Calculated properties

| Formula | Symmetry | Method | Result |
|---|---|---|---|
| Ni2Ga2Si | P-3m1, #164 | DFT (r2SCAN) | shear modulus 82.1 GPa; Young's modulus 210 GPa; Poisson ratio 0.28; density 7.27 g/cm³; hydrostatic bulk modulus 159 GPa; universal anisotropy index 0.20 |
| Y3Mg3IrCuAl | P-6, #174 | DFT (r2SCAN) | shear modulus 29.8 GPa; Young's modulus 77.7 GPa; Poisson ratio 0.30; density 5.21 g/cm³; hydrostatic bulk modulus 65.4 GPa; universal anisotropy index 1.1 |
| Ti2Ga3Al3 | Pmmm, #47 | DFT (r2SCAN) | shear modulus 60.3 GPa; Young's modulus 154 GPa; Poisson ratio 0.27; density 5.24 g/cm³; hydrostatic bulk modulus 113 GPa; universal anisotropy index 0.06 |
| Ba2Ga3Si | Fmmm, #69 | DFT (r2SCAN) | shear modulus 39.1 GPa; Young's modulus 91.9 GPa; Poisson ratio 0.17; density 5.09 g/cm³; hydrostatic bulk modulus 46.7 GPa; universal anisotropy index 0.15 |
| SbTe | P-3m1, #164 | r2SCAN+D4 | shear modulus 20 GPa; Young's modulus 49 GPa |
| RaBaCe2As4 | Imma, #74 | r2SCAN+rVV10 | shear modulus 31 GPa; Young's modulus 79 GPa |
| TaNbB | Cmcm, #63 | DFT (r2SCAN) | shear modulus 143 GPa; Young's modulus 357 GPa; Poisson ratio 0.25; density 11.5 g/cm³; hydrostatic bulk modulus 238 GPa; universal anisotropy index 0.04 |
| Nb2V3Pt | P63/mmc, #194 | DFT (r2SCAN) | shear modulus 91.0 GPa; Young's modulus 240 GPa; Poisson ratio 0.32; density 9.66 g/cm³; hydrostatic bulk modulus 219 GPa; universal anisotropy index 0.08 |
| Na2Hg(CO3)2 | R-3 | DFT (r2SCAN) | shear modulus 15.3 GPa; Young's modulus 42.6 GPa; Poisson ratio 0.39; density 4.67 g/cm³; hydrostatic bulk modulus 63.0 GPa; universal anisotropy index 2.5 |
| Sc3Mg10N2 | R-3m, #166 | DFT (r2SCAN) | shear modulus 32 GPa; Young's modulus 82 GPa |
| Rh2Zn | Cm, #8 | DFT (r2SCAN) | shear modulus 85.1 GPa; Young's modulus 226 GPa; Poisson ratio 0.33; density 11 g/cm³; hydrostatic bulk modulus 216 GPa; universal anisotropy index 0.25 |
| AgMg(SO4)2 | P-1, #2 | DFT (r2SCAN) | shear modulus 22.1 GPa; Young's modulus 54.8 GPa; Poisson ratio 0.24; density 3.68 g/cm³; hydrostatic bulk modulus 29.1 GPa; universal anisotropy index 2.5 |
| RbZn2(BO3)Cl2 | R32 | DFT (r2SCAN) | shear modulus 14.1 GPa; Young's modulus 37.3 GPa; Poisson ratio 0.32; density 2.94 g/cm³; hydrostatic bulk modulus 27.6 GPa; universal anisotropy index 3.8 |
| HfTi3Fe2 | P4/mmm, #123 | DFT (r2SCAN) | shear modulus 57.8 GPa; Young's modulus 147 GPa; Poisson ratio 0.27; density 7.80 g/cm³; hydrostatic bulk modulus 108 GPa; universal anisotropy index 0.17 |
| NaTl-type LiCd | Fd-3m | DFT (r2SCAN) | shear modulus 17.9 GPa; Young's modulus 46.7 GPa; Poisson ratio 0.30; density 5.34 g/cm³; hydrostatic bulk modulus 39.5 GPa; universal anisotropy index 4.6 |
| YPtAl6 | P4/mmm, #123 | DFT (r2SCAN) | shear modulus 53.1 GPa; Young's modulus 135 GPa; Poisson ratio 0.27; density 4.92 g/cm³; hydrostatic bulk modulus 98.8 GPa; universal anisotropy index 0.23 |
| LaGaAl2 | Cmcm, #63 | DFT (r2SCAN) | shear modulus 43.1 GPa; Young's modulus 106 GPa; Poisson ratio 0.23; density 4.93 g/cm³; hydrostatic bulk modulus 66.0 GPa; universal anisotropy index 0.84 |
| alluaudite-type NaCu4(AsO4)3 | - | DFT (r2SCAN) | shear modulus 37.9 GPa; Young's modulus 98.9 GPa; Poisson ratio 0.30; density 4.77 g/cm³; hydrostatic bulk modulus 69.1 GPa; universal anisotropy index 2.3 |
| BaTiRhP2 | I-4m2, #119 | DFT (r2SCAN) | shear modulus 35.4 GPa; Young's modulus 92.6 GPa; Poisson ratio 0.31; density 5.58 g/cm³; hydrostatic bulk modulus 79.1 GPa; universal anisotropy index 0.09 |
| LaYRh4In2 | P-6m2, #187 | DFT (r2SCAN) | shear modulus 33.2 GPa; Young's modulus 90.5 GPa; Poisson ratio 0.36; density 9.02 g/cm³; hydrostatic bulk modulus 109 GPa; universal anisotropy index 0.10 |
| CrNi9Al2 | P4/mmm, #123 | DFT (r2SCAN) | shear modulus 103 GPa; Young's modulus 263 GPa; Poisson ratio 0.28; density 8.03 g/cm³; hydrostatic bulk modulus 201 GPa; universal anisotropy index 0.95 |
| C2HAg2ClN2S2 | P21/c, #14 | r2SCAN+rVV10 | shear modulus 6.7 GPa; Young's modulus 18.5 GPa; Poisson ratio 0.39; density 3.73 g/cm³; hydrostatic bulk modulus 23.8 GPa; universal anisotropy index 5.1 |
| BaIrSn2Ge | I4mm, #107 | DFT (r2SCAN) | shear modulus 37.2 GPa; Young's modulus 95.3 GPa; Poisson ratio 0.28; density 8.53 g/cm³; hydrostatic bulk modulus 72.5 GPa; universal anisotropy index 0.03 |
| C8H6O2N2S4 | P-1, #2 | r2SCAN+rVV10 | shear modulus 6.1 GPa; Young's modulus 16.1 GPa; Poisson ratio 0.31; density 1.82 g/cm³; hydrostatic bulk modulus 13.1 GPa; universal anisotropy index 11 |
| NaAlTe2 | P-1, #2 | DFT (r2SCAN) | shear modulus 10 GPa; Young's modulus 25 GPa |
| NdIr2Ge2 | P4/nmm, #129 | DFT (r2SCAN) | shear modulus 58.3 GPa; Young's modulus 157 GPa; Poisson ratio 0.35; density 12.2 g/cm³; hydrostatic bulk modulus 169 GPa; universal anisotropy index 0.06 |
| CaTa2Ru3 | P4/mmm, #123 | DFT (r2SCAN) | shear modulus 86 GPa; Young's modulus 216 GPa |
| BiIn3Te4 | I4/mmm, #139 | r2SCAN+rVV10 | shear modulus 14 GPa; Young's modulus 39 GPa |
| Dy2Ni12As7 | P-6, #174 | DFT (r2SCAN) | shear modulus 53.6 GPa; Young's modulus 145 GPa; Poisson ratio 0.35; density 9.09 g/cm³; hydrostatic bulk modulus 161 GPa; universal anisotropy index 0.06 |
| InTiTaO6 | P-31c | DFT (r2SCAN) | shear modulus 87.8 GPa; Young's modulus 228 GPa; Poisson ratio 0.30; density 6.97 g/cm³; hydrostatic bulk modulus 178 GPa; universal anisotropy index 0.24 |
| LaMg14Al | Amm2 | DFT (r2SCAN) | shear modulus 9.8 GPa; Young's modulus 27.1 GPa; Poisson ratio 0.38; density 2.23 g/cm³; hydrostatic bulk modulus 38.9 GPa; universal anisotropy index 23 |
| Ta6GaSb | Pm-3, #200 | DFT (r2SCAN) | shear modulus 54.1 GPa; Young's modulus 149 GPa; Poisson ratio 0.37; density 14.9 g/cm³; hydrostatic bulk modulus 195 GPa; universal anisotropy index 0.91 |